YScAu (I4mm) by HSE06 -> unit cell volume (Z = 2) 147.6 Å³
Zr₂Ni₃Ga₅ (Cmc2₁) by r²SCAN -> unit cell volume (Z = 4) 598.0 Å³, volume per atom 14.95 Å³
Mo₂Ru₄CuAl (R3̄m) by MACE-MPA-0 (machine-learned potential) -> unit cell volume (hexagonal axes) 338.0 Å³, number of formula units Z 3
ErSc (P-6m2) by PET-OMat-S (machine-learned potential) -> unit cell volume (Z = 1) 55.45 Å³
IrSi3P3 (P1) by r²SCAN+rVV10 -> unit cell volume 116.1 Å³, number of formula units Z 1, volume per atom 16.59 Å³
Al₃H₄F₅ (C2/c) by r²SCAN -> unit cell volume 476.6 Å³, number of atoms in the cell 48, volume per atom 9.930 Å³
RbAg₃Te₂ (P3̄m1) by r²SCAN -> unit cell volume 219.5 Å³, number of atoms in the cell 6
ScTe (scandium monotelluride) (P6₃/mmc) by r²SCAN+rVV10 -> unit cell volume (Z = 4) 201.2 Å³, volume per atom 25.15 Å³
NbAlC (P4/nmm) by PET-MAD-S 1.6 (machine-learned potential) -> unit cell volume 76.72 Å³, number of formula units Z 2
LiGa₂SbO₆ (P1) by r²SCAN+U -> unit cell volume (Z = 1) 109.7 Å³
stannite copper cadmium tin sulphide (I4̄2m) by vdW-DF3-opt2 -> unit cell volume (Z = 2) 339.8 Å³
Mo₃Cu (Pm3̄m) by EAM (force field) -> unit cell volume 64.75 Å³, number of atoms in the cell 4